First-principles data

crystal; space group; method; result
In5PAs4; Imm2; PBEsol; volume of the unit cell (20 atoms) 553.2 Å³
Ca2MgAu; P4/mmm; r²SCAN+SOC; "volume of the unit cell 108.6 Å³; number of formula units Z 1"
Ca2TaMoO6; P21/m; r2SCAN; "volume of the unit cell (20 atoms) 243.0 Å³; volume per atom 12.15 Å³"
AgCoF3; R-3; r²SCAN+U; "volume of the unit cell (hexagonal axes) 416.7 Å³; number of formula units Z 6"
MnI2; C2/m; LDA; volume of the unit cell (Z = 2) 185.2 Å³
CuZnAs; P63mc; HSEsol; "volume of the unit cell 104.8 Å³; number of formula units Z 2; volume per atom 17.47 Å³"
rocksalt niobium monocarbide; -; RPBE; "volume of the unit cell 90.97 Å³; number of formula units Z 4"
Ba2ZrO3F2; I-4m2; r²SCAN+rVV10; "volume of the unit cell 270.6 Å³; number of formula units Z 2"
Sn2GeHfO8; Pmmm; PBE; volume of the unit cell (Z = 1) 143.6 Å³
In2Ga2STe5; Cm; r2SCAN; "volume of the unit cell 660.2 Å³; number of formula units Z 2"
MgCdHgTe3; P3m1; r2SCAN; "volume of the unit cell 208.5 Å³; number of atoms in the cell 6; volume per atom 34.76 Å³"
NaGe6; Cmcm; r2SCAN; "volume of the unit cell 623.4 Å³; number of atoms in the cell 28"